First-principles data

Pd₄InGe (Pnma, No. 62) by Meep, on r²SCAN -> wire-grid polarizer extinction ratio at 248 nm 23.2 dB, wire-grid polarizer transmittance at 248 nm 44 %
tolovkite (IrSbS) (P2₁3, No. 198) by Meep, on r²SCAN+rVV10 with the gap of HSE06 -> wire-grid polarizer extinction ratio at 248 nm 41.1 dB, wire-grid polarizer transmittance at 248 nm 39 %